{"compound": "FrUTaO6", "space_group": "P2/c", "method": "r2SCAN", "incompressibility [GPa]": 97}